Computed values

VNbTaO₆ [Cm, No. 8]; Hartree-Fock (remark: another spin order may be lower); net moment per formula unit: 3.00 μB
Ni₂AgAu₃ [P4/mmm, No. 123]; r2SCAN+rVV10 (remark: another spin order may be lower); net moment per formula unit: 0.88 μB
cubic GeV₄S₈; r2SCAN+rVV10 (remark: the magnetic order is undecided); net moment per formula unit: 0.00 μB
VSeS [P6̄m2, No. 187]; DFT (LDA) (remark: another spin order may be lower); net moment per formula unit: 0.53 μB
H4CoNBr3 [P63]; DFT-PBEsol (remark: another spin order may be lower); net moment per formula unit: 2.99 μB
Nb5N6 [P63/mcm]; DFT-PBEsol; net moment per formula unit: 0.00 μB
GaTlO₂ [C2, No. 5]; r2SCAN+rVV10; net moment per formula unit: 0.00 μB
Pb₃Ir₄FeLa₂ [P4̄m2, No. 115]; optB86b-vdW (remark: another spin order may be lower); net moment per formula unit: 2.87 μB
MnTlCs₂H₆ [Fm3̄m, No. 225]; DFT-PBEsol (remark: another spin order may be lower); net moment per formula unit: 3.61 μB
Y₄SbTe₄ [I4/m, No. 87]; DFT-PBEsol; net moment per formula unit: 0.00 μB
KAsTe₂ [R3̄m, No. 166]; r2SCAN+rVV10; net moment per formula unit: 0.00 μB
Ni₅Ir₄Ru [P3m1, No. 156]; AM05 (remark: another spin order may be lower); net moment per formula unit: 2.12 μB
Ti₇Cl₁₆ [P2₁/c, No. 14]; r2SCAN+U; net moment per formula unit: 0.00 μB
SrIrF6·2H2O [P21/c]; DFT-r2SCAN; net moment per formula unit: 1.00 μB
UTlCl₅ [C2/c, No. 15]; r2SCAN+U; net moment per formula unit: 0.00 μB
FeCo10Ni [Pmm2]; DFT (LDA) (remark: another spin order may be lower); net moment per formula unit: 18.21 μB
ZrFe₂BaO₆ [R3, No. 146]; DFT-PBEsol; net moment per formula unit: 0.00 μB
Cr₅V [Cmmm, No. 65]; DFT-r2SCAN; net moment per formula unit: 0.44 μB
RbAgZrSeS2 [P21/m]; DFT-r2SCAN; net moment per formula unit: 0.00 μB
TlKBr₄ [Pnna, No. 52]; r2SCAN+rVV10; net moment per formula unit: 0.00 μB
AlPdY₂ [P4/mmm, No. 123]; DFT-r2SCAN; net moment per formula unit: 0.00 μB
Zn₂MnO₃ [Cm, No. 8]; DFT-PBEsol; net moment per formula unit: 0.00 μB
MoTiSr₂O₆ [I4/m, No. 87]; DFT-r2SCAN (remark: other calculations of this phase find no net moment); net moment per formula unit: 1.89 μB
RbCrSe2O6 [P63mc]; DFT-r2SCAN (remark: another spin order may be lower); net moment per formula unit: 3.0 μB